First-principles data

Zn2NiRh (No. 225), (110) slab, 8.2 Å film by PBEsol+DMFT → electronic heat capacity coefficient 6.064 mJ/(mol K²)